Simulation summary

monoclinic intermetallic Ta$_2$Pd$_3$Pt$_2$ (space group #12)
functional: DFT (r2SCAN)
main component V$_{zz}$ of the EFG tensor at Ta: -5.28 ×10²¹ V/m²
magnitude of the Ta quadrupole coupling constant: 404 MHz
highest zero-field quadrupole resonance frequency of the Ta nuclei: 86.3 MHz

tetragonal La1 Pd1 Rh1 Sb1 Sn1 (space group #129)
functional: DFT (r2SCAN)
main component V$_{zz}$ of the EFG tensor at La: 2.40 ×10²¹ V/m²
La quadrupolar asymmetry parameter η$_Q$: 0.00
magnitude of the La quadrupole coupling constant: 12.0 MHz
highest zero-field quadrupole resonance frequency of the La nuclei: 2.56 MHz
main component V$_{zz}$ of the EFG tensor at Rh: -4.62 ×10²¹ V/m²
Rh quadrupolar asymmetry parameter η$_Q$: 0.00

CaIrAl2 (space group Pnma)
functional: DFT (r2SCAN)
main component V$_{zz}$ of the EFG tensor at Ca: 3.62 ×10²¹ V/m²
Ca quadrupolar asymmetry parameter η$_Q$: 0.89
magnitude of the Ca quadrupole coupling constant: 3.57 MHz
highest zero-field quadrupole resonance frequency of the Ca nuclei: 0.700 MHz
main component V$_{zz}$ of the EFG tensor at Al: 4.54 ×10²¹ V/m²
Al quadrupolar asymmetry parameter η$_Q$: 0.63

orthorhombic CuInZrTe$_3$ (copper indium zirconium telluride) (space group #62)
functional: r²SCAN+rVV10
main component V$_{zz}$ of the EFG tensor at Cu: 2.20 ×10²¹ V/m²
Cu quadrupolar asymmetry parameter η$_Q$: 0.00
magnitude of the Cu quadrupole coupling constant: 11.7 MHz
highest zero-field quadrupole resonance frequency of the Cu nuclei: 5.85 MHz
main component V$_{zz}$ of the EFG tensor at In: 4.03 ×10²¹ V/m²
In quadrupolar asymmetry parameter η$_Q$: 0.39

PrGeSi (space group Imma)
functional: DFT (r2SCAN)
main component V$_{zz}$ of the EFG tensor at Ge: -10.3 ×10²¹ V/m²
Ge quadrupolar asymmetry parameter η$_Q$: 0.33
magnitude of the Ge quadrupole coupling constant: 48.9 MHz
highest zero-field quadrupole resonance frequency of the Ge nuclei: 8.07 MHz
main component V$_{zz}$ of the EFG tensor at Si: -2.43 ×10²¹ V/m²
Si quadrupolar asymmetry parameter η$_Q$: 0.07

monoclinic intermetallic BaRh$_2$Bi$_2$ (space group #11)
functional: r²SCAN+rVV10
main component V$_{zz}$ of the EFG tensor at Ba: -2.26 ×10²¹ V/m²
Ba quadrupolar asymmetry parameter η$_Q$: 0.68
magnitude of the Ba quadrupole coupling constant: 12.9 MHz
highest zero-field quadrupole resonance frequency of the Ba nuclei: 6.92 MHz

Sr6ScCr(BO3)6 (space group R-3)
functional: r²SCAN+U
main component V$_{zz}$ of the EFG tensor at Sr: -5.37 ×10²¹ V/m²
Sr quadrupolar asymmetry parameter η$_Q$: 0.41
magnitude of the Sr quadrupole coupling constant: 39.6 MHz
highest zero-field quadrupole resonance frequency of the Sr nuclei: 6.51 MHz
main component V$_{zz}$ of the EFG tensor at Sc: -1.50 ×10²¹ V/m²
Sc quadrupolar asymmetry parameter η$_Q$: 0.00

trigonal HgCrMoF$_6$ (mercury chromium molybdenum fluoride) (space group #163)
functional: r²SCAN+U
main component V$_{zz}$ of the EFG tensor at Cr: 1.13 ×10²¹ V/m²
Cr quadrupolar asymmetry parameter η$_Q$: 0.00
magnitude of the Cr quadrupole coupling constant: 4.10 MHz
highest zero-field quadrupole resonance frequency of the Cr nuclei: 2.05 MHz
main component V$_{zz}$ of the EFG tensor at Mo: 4.48 ×10²¹ V/m²
Mo quadrupolar asymmetry parameter η$_Q$: 0.00

trigonal C1 Ga4 N3 Zr8 (space group #164)
functional: DFT (r2SCAN)
main component V$_{zz}$ of the EFG tensor at C: 0.28 ×10²¹ V/m²
C quadrupolar asymmetry parameter η$_Q$: 0.00

monoclinic Zr$_4$Cu$_2$S (zirconium copper sulfide) (space group #12)
functional: DFT (r2SCAN)
main component V$_{zz}$ of the EFG tensor at Cu: -4.07 ×10²¹ V/m²
Cu quadrupolar asymmetry parameter η$_Q$: 0.39
magnitude of the Cu quadrupole coupling constant: 21.6 MHz
highest zero-field quadrupole resonance frequency of the Cu nuclei: 11.1 MHz
main component V$_{zz}$ of the EFG tensor at S: -0.75 ×10²¹ V/m²
S quadrupolar asymmetry parameter η$_Q$: 0.85

triclinic C$_{18}$H$_{18}$CuN$_8$O$_{16}$ (space group #2)
functional: r²SCAN+rVV10
main component V$_{zz}$ of the EFG tensor at Cu: -10.2 ×10²¹ V/m²
Cu quadrupolar asymmetry parameter η$_Q$: 0.13
magnitude of the Cu quadrupole coupling constant: 54.3 MHz
highest zero-field quadrupole resonance frequency of the Cu nuclei: 27.2 MHz

orthorhombic HfNiGe (hafnium nickel germanide) (space group #62)
functional: DFT (r2SCAN)
main component V$_{zz}$ of the EFG tensor at Hf: -9.39 ×10²¹ V/m²
Hf quadrupolar asymmetry parameter η$_Q$: 0.29
magnitude of the Hf quadrupole coupling constant: 765 MHz
highest zero-field quadrupole resonance frequency of the Hf nuclei: 163 MHz
main component V$_{zz}$ of the EFG tensor at Ni: 2.00 ×10²¹ V/m²
Ni quadrupolar asymmetry parameter η$_Q$: 0.93

orthorhombic intermetallic FeNi$_5$Pd$_{12}$ (space group #65)
functional: DFT (r2SCAN)
main component V$_{zz}$ of the EFG tensor at Fe: -1.31 ×10²¹ V/m²
Fe quadrupolar asymmetry parameter η$_Q$: 0.24

tetragonal intermetallic Co$_2$NiRh (space group #119)
functional: DFT (r2SCAN)
main component V$_{zz}$ of the EFG tensor at Ni: -0.05 ×10²¹ V/m²
Ni quadrupolar asymmetry parameter η$_Q$: 0.00
magnitude of the Ni quadrupole coupling constant: 0.192 MHz
highest zero-field quadrupole resonance frequency of the Ni nuclei: 0.096 MHz
main component V$_{zz}$ of the EFG tensor at Rh: 0.06 ×10²¹ V/m²
Rh quadrupolar asymmetry parameter η$_Q$: 0.00

Hf2ZrNiPd3As4 (space group Pm)
functional: DFT (r2SCAN)
main component V$_{zz}$ of the EFG tensor at Zr: -2.60 ×10²¹ V/m²
Zr quadrupolar asymmetry parameter η$_Q$: 0.22
magnitude of the Zr quadrupole coupling constant: 11.1 MHz
highest zero-field quadrupole resonance frequency of the Zr nuclei: 3.29 MHz
main component V$_{zz}$ of the EFG tensor at Ni: -1.21 ×10²¹ V/m²
Ni quadrupolar asymmetry parameter η$_Q$: 0.46

orthorhombic intermetallic Sc$_7$Zr$_2$ (space group #63)
functional: DFT (r2SCAN)
main component V$_{zz}$ of the EFG tensor at Zr: 4.55 ×10²¹ V/m²
Zr quadrupolar asymmetry parameter η$_Q$: 0.13
magnitude of the Zr quadrupole coupling constant: 19.4 MHz
highest zero-field quadrupole resonance frequency of the Zr nuclei: 5.79 MHz

tetragonal intermetallic La$_4$Ga (space group #114)
functional: DFT (r2SCAN)
main component V$_{zz}$ of the EFG tensor at La: -18.4 ×10²¹ V/m²
La quadrupolar asymmetry parameter η$_Q$: 0.28
magnitude of the La quadrupole coupling constant: 91.7 MHz
highest zero-field quadrupole resonance frequency of the La nuclei: 19.5 MHz

AgInCl4 (space group P-42c)
functional: r²SCAN+rVV10
main component V$_{zz}$ of the EFG tensor at Cl: 15.2 ×10²¹ V/m²
Cl quadrupolar asymmetry parameter η$_Q$: 0.59
magnitude of the Cl quadrupole coupling constant: 30.1 MHz
highest zero-field quadrupole resonance frequency of the Cl nuclei: 15.9 MHz

cubic Sr$_2$HfSnO$_6$ (strontium hafnium tin oxide) (space group #225)
functional: DFT (r2SCAN)
main component V$_{zz}$ of the EFG tensor at Sr: 0.00 ×10²¹ V/m²
main component V$_{zz}$ of the EFG tensor at Hf: 0.00 ×10²¹ V/m²
main component V$_{zz}$ of the EFG tensor at Sn: 0.00 ×10²¹ V/m²
main component V$_{zz}$ of the EFG tensor at O: 3.76 ×10²¹ V/m²
O quadrupolar asymmetry parameter η$_Q$: 0.00
magnitude of the O quadrupole coupling constant: 2.33 MHz

Ba2SrBi6Ta6O27 (space group Immm)
functional: DFT (r2SCAN)
main component V$_{zz}$ of the EFG tensor at Ba: 4.45 ×10²¹ V/m²
Ba quadrupolar asymmetry parameter η$_Q$: 0.53
magnitude of the Ba quadrupole coupling constant: 25.4 MHz
highest zero-field quadrupole resonance frequency of the Ba nuclei: 13.3 MHz
main component V$_{zz}$ of the EFG tensor at Sr: -2.04 ×10²¹ V/m²
Sr quadrupolar asymmetry parameter η$_Q$: 0.62

monoclinic InRhCl$_6$ (indium rhodium chloride) (space group #5)
functional: r²SCAN+rVV10
main component V$_{zz}$ of the EFG tensor at In: 3.28 ×10²¹ V/m²
In quadrupolar asymmetry parameter η$_Q$: 0.23
magnitude of the In quadrupole coupling constant: 61.3 MHz
highest zero-field quadrupole resonance frequency of the In nuclei: 10.2 MHz
main component V$_{zz}$ of the EFG tensor at Rh: -0.53 ×10²¹ V/m²
Rh quadrupolar asymmetry parameter η$_Q$: 0.51

rhombohedral Nb4 Se8 Si1 (space group #160)
functional: DFT (r2SCAN)
main component V$_{zz}$ of the EFG tensor at Si: 0.96 ×10²¹ V/m²
Si quadrupolar asymmetry parameter η$_Q$: 0.00

monoclinic Cs$_4$KReO$_6$ (cesium potassium rhenium oxide) (space group #12)
functional: DFT (r2SCAN)
main component V$_{zz}$ of the EFG tensor at K: -6.95 ×10²¹ V/m²
K quadrupolar asymmetry parameter η$_Q$: 0.72
magnitude of the K quadrupole coupling constant: 10.1 MHz
highest zero-field quadrupole resonance frequency of the K nuclei: 5.49 MHz
main component V$_{zz}$ of the EFG tensor at Re: 2.80 ×10²¹ V/m²
Re quadrupolar asymmetry parameter η$_Q$: 0.26

CoPd2Pt (space group P4/mmm)
functional: DFT (r2SCAN)
main component V$_{zz}$ of the EFG tensor at Co: -5.27 ×10²¹ V/m²
Co quadrupolar asymmetry parameter η$_Q$: 0.00
magnitude of the Co quadrupole coupling constant: 53.5 MHz
highest zero-field quadrupole resonance frequency of the Co nuclei: 11.5 MHz
main component V$_{zz}$ of the EFG tensor at Pd: 1.41 ×10²¹ V/m²
Pd quadrupolar asymmetry parameter η$_Q$: 0.00

rhombohedral Mg$_3$Co$_7$B$_2$ (magnesium cobalt boride) (space group #166)
functional: DFT (r2SCAN)
main component V$_{zz}$ of the EFG tensor at B: -0.70 ×10²¹ V/m²
B quadrupolar asymmetry parameter η$_Q$: 0.00
magnitude of the B quadrupole coupling constant: 0.692 MHz
highest zero-field quadrupole resonance frequency of the B nuclei: 0.346 MHz

monoclinic PaVO$_5$ (protactinium vanadium oxide) (space group #15)
functional: DFT (r2SCAN)
main component V$_{zz}$ of the EFG tensor at Pa: -13.9 ×10²¹ V/m²
Pa quadrupolar asymmetry parameter η$_Q$: 0.82
main component V$_{zz}$ of the EFG tensor at V: -1.53 ×10²¹ V/m²
V quadrupolar asymmetry parameter η$_Q$: 0.09
magnitude of the V quadrupole coupling constant: 1.92 MHz
highest zero-field quadrupole resonance frequency of the V nuclei: 0.411 MHz

NiV2Te4 (space group C2/m)
functional: DFT (r2SCAN)
main component V$_{zz}$ of the EFG tensor at Ni: -2.43 ×10²¹ V/m²
Ni quadrupolar asymmetry parameter η$_Q$: 0.48
magnitude of the Ni quadrupole coupling constant: 9.53 MHz
highest zero-field quadrupole resonance frequency of the Ni nuclei: 4.94 MHz
main component V$_{zz}$ of the EFG tensor at V: 1.64 ×10²¹ V/m²
V quadrupolar asymmetry parameter η$_Q$: 0.29

orthorhombic CsTlCu$_2$I$_4$ (cesium thallium copper iodide) (space group #23)
functional: r²SCAN+rVV10
main component V$_{zz}$ of the EFG tensor at Cs: 3.76 ×10²¹ V/m²
Cs quadrupolar asymmetry parameter η$_Q$: 0.64
magnitude of the Cs quadrupole coupling constant: 0.312 MHz
highest zero-field quadrupole resonance frequency of the Cs nuclei: 0.064 MHz
main component V$_{zz}$ of the EFG tensor at Tl: -6.94 ×10²¹ V/m²
Tl quadrupolar asymmetry parameter η$_Q$: 0.16

orthorhombic intermetallic Zn$_5$Ga (space group #65)
functional: DFT (r2SCAN)
main component V$_{zz}$ of the EFG tensor at Ga: 0.72 ×10²¹ V/m²
Ga quadrupolar asymmetry parameter η$_Q$: 0.01
magnitude of the Ga quadrupole coupling constant: 2.97 MHz
highest zero-field quadrupole resonance frequency of the Ga nuclei: 1.49 MHz

tetragonal Br2 I4 Rb2 Tc1 (space group #139)
functional: r²SCAN+rVV10
main component V$_{zz}$ of the EFG tensor at Br: 31.0 ×10²¹ V/m²
Br quadrupolar asymmetry parameter η$_Q$: 0.00
magnitude of the Br quadrupole coupling constant: 232 MHz
highest zero-field quadrupole resonance frequency of the Br nuclei: 116 MHz

NbMn4Ga (space group F-43m)
functional: DFT (r2SCAN)
main component V$_{zz}$ of the EFG tensor at Nb: -2.61 ×10²¹ V/m²
Nb quadrupolar asymmetry parameter η$_Q$: 0.00
magnitude of the Nb quadrupole coupling constant: 20.2 MHz
highest zero-field quadrupole resonance frequency of the Nb nuclei: 3.36 MHz
main component V$_{zz}$ of the EFG tensor at Mn: -3.88 ×10²¹ V/m²
Mn quadrupolar asymmetry parameter η$_Q$: 0.73

EuAl2 (space group Fd-3m)
functional: DFT (r2SCAN)
main component V$_{zz}$ of the EFG tensor at Eu: -2.17 ×10²¹ V/m²
Eu quadrupolar asymmetry parameter η$_Q$: 0.66
magnitude of the Eu quadrupole coupling constant: 47.4 MHz
highest zero-field quadrupole resonance frequency of the Eu nuclei: 13.3 MHz
main component V$_{zz}$ of the EFG tensor at Al: 1.04 ×10²¹ V/m²
Al quadrupolar asymmetry parameter η$_Q$: 0.06